DFT results

r2SCAN meta-GGA run on ScFe3Ge2 (P6/mmm) finished: largest spin magnetic moment in an atom-centered sphere = 2.45 μB
r2SCAN meta-GGA run on MgTi2FeIr2Ga2 (P-4m2) finished: largest spin magnetic moment in an atom-centered sphere = 2.53 μB